DFT results

monoclinic SnSi<sub>5</sub>N<sub>8</sub> (space group Pm, No. 6), +4.5% shear deformation between [010] and [001] / hybrid DFT (HSE06) / average distance from each atom to its closest neighbor: 1.744 Å / minimum first-shell distance around Sn: 1.925 Å / longest center-to-vertex distance in the Sn coordination polyhedron: 1.995 Å
monoclinic Mg<sub>3</sub>Pd<sub>2</sub>Ga<sub>4</sub> (space group C2/m, No. 12) / DFT (r2SCAN) / unscreened Drude plasma energy: 5.85 eV / lowest of the three principal unscreened plasma energies: 5.29 eV / ħω of the lowest plasmon: 13.97 eV / plasmonic FOM (−Re ε/Im ε) at 633 nm: 0.34 / solar absorptance of an opaque sample: 30 % / luminous transmittance of a 10 nm thick film: 17 %
Pt7BiSb2 (space group I4/mmm) / DFT (r2SCAN) / CIE L*: 83 / a* (CIELAB colour): -3 / b*: 4 / metric chroma C*<sub>ab</sub>: 5
RuCrO5 (space group Pnma) / r²SCAN+rVV10 / ΔE<sub>f</sub>: -1.48 eV per atom
trigonal SrCrTeO<sub>6</sub> (space group P-31c, No. 163) / DFT (r2SCAN) / c<sub>v</sub> at 298 K: 0.454 kJ/(kg K)
triclinic Ba<sub>2</sub>IrBiO<sub>6</sub> (space group P-1, No. 2) / optB86b-vdW / DOS near E<sub>F</sub> (about ±0.2 eV): 0.474 states/eV per atom / spin polarisation in the vicinity of the Fermi level: -70.69 % / largest single-site spin moment (m<sub>max</sub>): 1.093 μ_B
tetragonal MgAs<sub>4</sub> (space group P4<sub>1</sub>2<sub>1</sub>2, No. 92), Ge replacing As (GeAs), Wyck. 8b, frac. coords. 0.07 0.68 0.8 / r²SCAN with HSE06 band edges / (0/-1) thermodynamic transition level above the valence band edge: 0.07 eV / (0/-1) thermodynamic transition level below the conduction band edge: 1.40 eV
cubic Sr<sub>2</sub>TaNbO<sub>6</sub> (space group Fm-3m, No. 225) / DFT (r2SCAN) / R(450 nm): 8 % / R(550 nm): 9 % / R(633 nm): 59 % / R(650 nm): 65 %
YWN3 (space group C2/c) / DFT (r2SCAN) / bulk elastic modulus: 72 GPa
rhombohedral MgZnS<sub>2</sub> (space group R3m, No. 160) / DFT (r2SCAN) (remark: signs depend on the cell's orientation) / linear electrooptic coefficient r22 (electronic only): -0.98 pm/V / linear electrooptic coefficient r33 (electronic only): 0.71 pm/V / linear electrooptic coefficient r13 (electronic only): -0.49 pm/V / linear electrooptic coefficient r51 (electronic only): -0.50 pm/V
orthorhombic In<sub>3</sub>AlNSb<sub>3</sub> (space group Amm2, No. 38) / DFT-PBEsol / ΔE<sub>f</sub>: 0.11 eV per atom
tetragonal Ac<sub>2</sub>SnO<sub>2</sub> (space group I4/mmm, No. 139) / r²SCAN+rVV10 / EFG tensor eigenvalue V<sub>zz</sub> for Ac: 6.78 ×10²¹ V/m² / η<sub>Q</sub>(Ac): 0.00 / EFG tensor eigenvalue V<sub>zz</sub> for Sn: -45.4 ×10²¹ V/m² / η<sub>Q</sub>(Sn): 0.00 / EFG tensor eigenvalue V<sub>zz</sub> for O: 0.87 ×10²¹ V/m² / η<sub>Q</sub>(O): 0.00